Calculated properties

- Cr6ZrP4 [P-6m2]: DFT (PBEsol) unit cell volume (11 atoms) 134.2 Å³
- CdLiCs2Sb2 [Ibam]: r2SCAN+rVV10 unit cell volume (Z = 4) 857.5 Å³, volume per atom 35.73 Å³
- Hf2MoAg [P4/mmm]: vdW-DF3-opt1 unit cell volume (4 atoms) 73.81 Å³
- V7Mo [P4/mmm]: DFT (PBEsol) unit cell volume 105.7 Å³, number of atoms in the cell 8
- GaSnHgF6 [P3]: rev-vdW-DF2 unit cell volume 131.5 Å³, number of atoms in the cell 9
- NiCoRuSi6 [I4mm]: BLYP unit cell volume 264.7 Å³, number of atoms in the cell 18
- VNiF6 [R-3]: r2SCAN+U unit cell volume (hexagonal axes) 288.0 Å³, number of atoms in the cell 24
- AlPtMg [Pnma]: DFT (r2SCAN) unit cell volume 200.4 Å³, number of atoms in the cell 12
- SnHgS2 [R3m]: DFT-LDA unit cell volume (hexagonal axes, 12 atoms) 293.3 Å³, volume per atom 24.44 Å³
- TaNb [Cmmm]: SevenNet-0 (machine-learned potential) unit cell volume 73.25 Å³, number of formula units Z 2, volume per atom 18.31 Å³
- Zn2CdHgTe4 [I-4]: r2SCAN+rVV10 unit cell volume 498.7 Å³, number of formula units Z 2, volume per atom 31.17 Å³
- TiPbSr2O6 [P4mm]: DFT-LDA (remark: doubtful: it relaxed to a cell whose proportions differ from the given one's by over 8%) unit cell volume (Z = 1) 135.6 Å³
- Rh3ScO6 [Pc]: DFT (r2SCAN) unit cell volume 825.6 Å³, number of atoms in the cell 80
- ZnZr3C [Pm-3m]: hybrid DFT (HSE06) unit cell volume (Z = 1) 91.13 Å³
- GaPd2Ba [R-3m]: DFT (r2SCAN) unit cell volume (hexagonal axes, 12 atoms) 283.6 Å³, volume per atom 23.63 Å³
- Np2AsTe [P4/mmm]: DFT (PBE) unit cell volume 111.1 Å³, number of formula units Z 1